Computed values

[DFT (r2SCAN)] YCo4B [P6/mmm] (remark: the magnetic order is undecided): net magnetic moment = 0.75 μB/atom; vs measured: saturation moment per atom 0.442 μB (CeCo4B type, 4.2 K)
[mBEEF] Mn3Fe3Co2Ni2 [P4mm]: net magnetic moment = 2.22 μB/atom
[DFT-PBEsol] hexagonal Mn2Ge (manganese germanide) [P63/mmc], -2% uniaxial strain along [0001]: net magnetic moment = 1.34 μB/atom
[PBEsol+SOC] orthorhombic NbCo3 intermetallic [Fmmm]: net magnetic moment = 0.56 μB/atom; vs measured: NbCo3 (C15, Fd-3m): saturation moment per atom 0.128 μB
[DFT (r2SCAN)] monoclinic Pd6CuTe (palladium copper telluride) [C2/m]: net magnetic moment = 0.00 μB/atom
[DFT (r2SCAN)] alpha-Np: net magnetic moment = 0.00 μB/atom
[DFT (r2SCAN)] monoclinic Y2ThRu6 intermetallic [C2/m] (remark: the magnetic order is undecided): net magnetic moment = 0.01 μB/atom
[r²SCAN+rVV10] monoclinic LiPuBr3 (lithium plutonium bromide) [P21/m]: net magnetic moment = 1.20 μB/atom
[DFT-PBEsol] monoclinic CrMnAsP [P21], 2 + 2 superlattice: net magnetic moment = 0.64 μB/atom
[DFT (r2SCAN)] tetragonal MoCrPd6 intermetallic [P4/mmm]: net magnetic moment = 0.00 μB/atom
[DFT-PBEsol] tetragonal MnCoPd2Cu8 intermetallic [I4mm]: net magnetic moment = 0.44 μB/atom
[DFT (r2SCAN)] hexagonal Sc2Al intermetallic [P63/mmc]: net magnetic moment = 0.26 μB/atom
[DFT (r2SCAN)] monoclinic CoSnSi2 (cobalt tin silicide) [P2/c]: net magnetic moment = 0.00 μB/atom
[DFT (r2SCAN)] monoclinic W3Al8 intermetallic [C2/m]: net magnetic moment = 0.00 μB/atom
[rev-vdW-DF2] trigonal Sc5FeTe6 (scandium iron telluride) [P-31m]: net magnetic moment = 0.22 μB/atom
[r²SCAN+SOC] SrVF6 [Fm-3m]: net magnetic moment = 0.12 μB/atom
[hybrid DFT (HSE06)] Ba3Sr4O7 [C2/m]: net magnetic moment = 0.00 μB/atom
[DFT (r2SCAN)] tetragonal InTiIrO6 (indium titanium iridium oxide) [P42nm]: net magnetic moment = 0.00 μB/atom
[r²SCAN+U] monoclinic Cs2PuB2O7 [C2/c]: net magnetic moment = 0.17 μB/atom
[hybrid DFT (HSE06)] CdMoF6 [R-3], -0.8% biaxial strain in the (0001) plane (remark: doubtful: it relaxed to a cell whose proportions differ from the given one's by over 8%): net magnetic moment = 0.25 μB/atom
[r²SCAN+rVV10] monoclinic ordered Ba3Sb0.5P1.5 [P21/m]: net magnetic moment = 0.00 μB/atom
[DFT (r2SCAN)] hexagonal Gd5Sn3 intermetallic [P63/mcm]: net magnetic moment = 4.76 μB/atom
[DFT (r2SCAN)] cubic ordered W0.5Mo0.5 [Fd-3m]: net magnetic moment = 0.00 μB/atom
[hybrid DFT (HSE06)] RbZn2(BO3)Cl2 [R32]: net magnetic moment = 0.00 μB/atom